Computed values

With HSE06 hybrid DFT, we obtain for zinc diphosphide (ZnP₂) (space group I4₁/amd, No. 141) a cell volume (12 atoms) of 230.9 Å³.

Calculations on thallium niobate (TlNbO₃) (space group R3m, No. 160) with HSE12 yield a cell volume (hexagonal axes) of 206.8 Å³ and a number of formula units Z of 3.

With r2SCAN meta-GGA, we obtain for the lead vanadium oxide Pb₃V₄O₁₃ (space group P3, No. 143) a cell volume of 319.6 Å³ and a number of formula units Z of 1.

With EAM (force field), we obtain for L10 AuCu (space group P4/mmm, No. 123) a cell volume of 28.85 Å³, a number of formula units Z of 1 and a volume per atom of 14.43 Å³.

Calculations on V₄As₂CN (space group P3̄m1, No. 164) with r2SCAN+SOC yield a cell volume of 93.64 Å³ and a number of formula units Z of 1.

With MACE-MPA-0 (machine-learned potential), we obtain for InBP₂ (space group R3m, No. 160) a cell volume (hexagonal axes, 12 atoms) of 219.2 Å³.

With r2SCAN meta-GGA, we obtain for the potassium sodium titanium sulfide K₂Na₂TiS₄ (space group P4̄, No. 81) a cell volume of 478.4 Å³ and a number of atoms in the cell of 18.

With BEEF-vdW, we obtain for K2NiF4-type dicalcium silicate (space group I4/mmm, No. 139) a cell volume of 153.8 Å³, a number of atoms in the cell of 14 and a volume per atom of 10.99 Å³.

With SevenNet-0 (machine-learned potential), we obtain for Ca₂Pd₄SiGeP₂ (space group Amm2, No. 38) a cell volume of 354.8 Å³ and a number of formula units Z of 2.

Calculations on the Sc-Rh-Pd compound Sc₅RhPd₄ (space group P4/mmm, No. 123) with r2SCAN meta-GGA yield a cell volume of 176.0 Å³ and a number of atoms in the cell of 10.

Calculations on the sodium tin chloride Na₃Sn₂Cl₇ (space group Cmc2₁, No. 36) with r2SCAN+rVV10 yield a cell volume of 1234 Å³ and a number of atoms in the cell of 48.

With PBE+D3, we obtain for the La-Ir compound LaIr₂ (space group Fd3̄m, No. 227) a cell volume (24 atoms) of 449.5 Å³.